Simulation summary

r²SCAN predicts that lead hexafluorozirconate (PbZrF6) (space group C2/m) has a unit-cell volume of 443.5 Å³ and a number of atoms in the cell of 32.